Simulation summary

r2SCAN predicts that orthorhombic Cu3Ge has a volume of the unit cell (Z = 2) of 99.36 Å³.

PET-MAD-S 1.6+D3(BJ) (machine-learned potential) predicts that C10Br8 [P21/c] (remark: doubtful: it relaxed to a cell whose proportions differ from the given one's by over 8%) has a volume of the unit cell (36 atoms) of 754.2 Å³.

r2SCAN predicts that GaMnNi2 [I4/mmm] has a volume of the unit cell (Z = 2) of 95.92 Å³.

SevenNet-0 (machine-learned potential) predicts that ZrAu4S4 [I-42m] has a volume of the unit cell of 443.9 Å³, a number of atoms in the cell of 18 and a volume per atom of 24.66 Å³.

PBEsol+D3(BJ) gives ordered InP0.5As0.5 [P3m1] a volume of the unit cell (12 atoms) of 312.0 Å³.

PBEsol predicts that NiPt2Ru3 [Cm] has a volume of the unit cell of 161.9 Å³ and a number of atoms in the cell of 12.

r2SCAN gives InAg2Ba3 [P4/mmm] a volume of the unit cell (Z = 1) of 213.1 Å³.

r2SCAN+rVV10 gives C7H2F4N2O [P21/c] a volume of the unit cell of 685.4 Å³, a number of atoms in the cell of 64 and a volume per atom of 10.71 Å³.

rVV10 predicts that MoWSe4 [P-6m2] has a volume of the unit cell of 128.1 Å³ and a number of formula units Z of 1.

r2SCAN+rVV10 gives CsHgClF2 [P4/mmm] a volume of the unit cell of 112.2 Å³ and a number of atoms in the cell of 5.

PBE predicts that Rh2SbSe8 [P-1] has a volume of the unit cell of 250.3 Å³ and a number of atoms in the cell of 11.

r2SCAN predicts that La3N2 [Immm] has a volume of the unit cell (Z = 2) of 226.7 Å³ and a volume per atom of 22.67 Å³.